Computed values

Zr₂Ta₃Fe in R3̄m by r2SCAN → volume of the unit cell (hexagonal axes, 18 atoms) 334.9 Å³
Li3MgSc4Pt4 in P-1 by PET-MAD-S 1.6 (machine-learned potential) → unit-cell volume 209.0 Å³, number of formula units Z 1